First-principles data

Q: What does PET-OMat-S (machine-learned potential) give for hexagonal Co6BGa2 (No. 189)?
A: The volume of the unit cell is 98.64 Å³ and the number of formula units Z is 1.

Task: estimate the DFT-r2SCAN result for SrCaSi (Pnma).
Answer: volume of the unit cell (Z = 4) 364.2 Å³

Q: What does r2SCANh give for triclinic Ti4Sn14IrAsO40 (No. 2)?
A: The volume of the unit cell is 686.4 Å³ and the number of atoms in the cell is 60.

Q: What does DFT-PBEsol give for orthorhombic Pt5Cu2Al7 (No. 65)?
A: The volume of the unit cell is 391.8 Å³ and the number of atoms in the cell is 28.

Task: estimate the DFT-PBEsol result for Al5P2As3 (Cm).
Answer: volume of the unit cell (20 atoms) 438.9 Å³

Task: estimate the PET-OMat-S+D3(BJ) (machine-learned potential) result for AlSb.
Answer: volume of the unit cell 233.1 Å³ and number of atoms in the cell 8

Q: What does vdW-DF give for rhombohedral Cd4HgSe2Te3 (No. 160)?
A: The volume of the unit cell (hexagonal axes) is 1048 Å³ and the number of formula units Z is 3.

Task: estimate the DFT-PBEsol result for tetragonal SrZnAsF (No. 129).
Answer: volume of the unit cell 149.8 Å³ and number of formula units Z 2